Calculated properties

Task: estimate the self-consistent phonons (a learned potential corrected by r²SCAN, on DFT's structure as the potential relaxed it when warm) result for trigonal Na2ThTi3O9 in P-3c1 (temperature: 300).
Answer: SCPH lowest static phonon frequency of the superlattice at 300 K with an interatomic potential corrected to the r2SCAN level 45 1/cm, SCPH static frequency of the lowest cell-doubling phonon at 300 K with an r2SCAN-corrected MLIP 45 1/cm, static SCPH frequency of the lowest zone-center optical mode at 300 K using an r2SCAN-corrected MLIP 67 1/cm, σ^A (300 K, SCPH, r²SCAN-corrected MLIP, incl. zero-point motion) 0.28, volume at 300 K from SCPH with an r2SCAN-corrected machine-learned potential 11.43 Å³/atom and SCPH lattice vibrational free energy at 300 K (r2SCAN-corrected machine-learned force field) 32.5 meV atom⁻¹

Task: estimate the self-consistent phonons (a learned potential corrected by r²SCAN, on DFT's structure as the potential relaxed it when warm) result for monoclinic Na5Mg7Ag2Sb7 in Pm (temperature: 300).
Answer: SCPH lowest static phonon frequency of the superlattice at 300 K with an interatomic potential corrected to the r2SCAN level 21 1/cm, SCPH static frequency of the lowest cell-doubling phonon at 300 K with an r2SCAN-corrected MLIP 21 1/cm, static SCPH frequency of the lowest zone-center optical mode at 300 K using an r2SCAN-corrected MLIP 27 1/cm, static frequency of the lowest zone-center optical phonon, if polar, at 300 K (SCPH, r2SCAN-corrected potential) 27 1/cm, σ^A (300 K, SCPH, r²SCAN-corrected MLIP, incl. zero-point motion) 0.29 and volume at 300 K from SCPH with an r2SCAN-corrected machine-learned potential 26.27 Å³/atom

Q: What does self-consistent phonons (a learned potential corrected by r²SCAN, on DFT's structure as the potential relaxed it when warm) give for trigonal SrGaSiH in P3m1 (temperature: 300)?
A: The SCPH lowest static phonon frequency of the superlattice at 300 K with an interatomic potential corrected to the r2SCAN level is 47 1/cm, the SCPH static frequency of the lowest cell-doubling phonon at 300 K with an r2SCAN-corrected MLIP is 80 1/cm, the static SCPH frequency of the lowest zone-center optical mode at 300 K using an r2SCAN-corrected MLIP is 123 1/cm, the static frequency of the lowest zone-center optical phonon, if polar, at 300 K (SCPH, r2SCAN-corrected potential) is 123 1/cm, the vibrational anharmonicity σ at 300 K calculated by SCPH with an r2SCAN-corrected machine-learning force field is 0.31 and the SCPH lattice vibrational free energy at 300 K (r2SCAN-corrected machine-learned force field) is 31.5 meV atom⁻¹.